PBEsol predicts that ordered In$_{0.5}$Al$_{0.5}$Se [I$\bar{4}$2d, No. 122] (under 0.5 GPa) has a harmonic mean of the directional hole effective masses of 0.421 m_e.
OFR2 predicts that gallium tantalate [C2/m, No. 12] has a harmonic mean of the directional hole effective masses of 2.695 m_e.